LiLa₂O₆P (No. 13) was studied in r²SCAN+rVV10, where its unit cell volume (Z = 2) equals 266.2 Å³.
Within PET-OMAD-S (machine-learned potential), ZnCd₂S₃ (No. 156) is found to have a unit cell volume of 137.0 Å³ and a number of atoms in the cell of 6.
Sc5HfN6 (C2/m) was studied in r2SCAN meta-GGA, where its unit cell volume (Z = 2) equals 273.1 Å³ and its volume per atom equals 11.38 Å³.
Ir3Ge2Te (P21/c) was studied in r²SCAN+rVV10, where its unit cell volume equals 407.0 Å³, its number of atoms in the cell equals 24 and its volume per atom equals 16.96 Å³.
Ir4Te7Se (P3m1) was studied in r²SCAN+rVV10, where its unit cell volume equals 285.6 Å³ and its number of formula units Z equals 1.
Ti₃Sc₃N₅ (No. 14) was studied in r2SCAN meta-GGA, where its unit cell volume (44 atoms) equals 499.8 Å³ and its volume per atom equals 11.36 Å³.
BiIn₄Sb₃S₁₂ (No. 6) was studied in r²SCAN+D3(BJ)-ATM, where its unit cell volume (Z = 1) equals 476.9 Å³.
Within DFT (PBEsol), Zn₂NiSr (No. 160) is found to have a unit cell volume (hexagonal axes) of 243.8 Å³ and a number of atoms in the cell of 12.
GeBiSbTe₄ (No. 119) was studied in DFT-LDA, where its unit cell volume equals 444.0 Å³ and its number of formula units Z equals 2.
Within r2SCAN meta-GGA, SrCoP (P63/mmc) is found to have a unit cell volume of 124.2 Å³ and a number of formula units Z of 2.
Within SevenNet-0 (machine-learned potential), TiTl₂F₆ (No. 164) is found to have a unit cell volume (Z = 1) of 157.1 Å³.
Within PET-OMat-S (machine-learned potential), V5Ru4Co (P4/mmm) is found to have a unit cell volume of 133.1 Å³, a number of atoms in the cell of 10 and a volume per atom of 13.31 Å³.